| Compound | System | Functional | Margin for making hydrogen at pH 7 by HSE06 [eV] | Margin for making oxygen at pH 7 by HSE06 [eV] | Limiting margin for splitting neutral water by HSE06 [eV] |
|---|---|---|---|---|---|
| zinc-blende MgS (110) surface | atoms: as cut, against: water | band alignment (HSE06, as a correction to r2SCAN+rVV10) | 2.66 | 0.84 | 0.84 |